Calculated properties

Compound, Symmetry, System, Method, Electrical resistivity at 300 K [μΩ-cm]
Zr7P4, C2/m, -, DFT (PBEsol), 110.0
palladium nickel germanide PdNiGe, P4/nmm, "+1% uniaxial strain along [001], other dimensions held", DFT (r2SCAN), 12.4
zirconium tantalum niobium nitride ZrTaNb₂N₄, P3m1, -, DFT (PBEsol), 23.4
Ru5Pt3, P-6m2, -, DFT (r2SCAN), 16.0
MgLaAg₂ intermetallic, R-3m, -, DFT (r2SCAN), 28.3
barium gold indium germanide BaAuInGe₂, I4mm, -, DFT (PBEsol), 16.7
tantalum tungsten molybdenum carbide TaWMo₂C₄, P3m1, -, DFT (PBEsol), 24.3
CaAg₈Zn₄ intermetallic, I4/mmm, -, DFT (r2SCAN), 8.3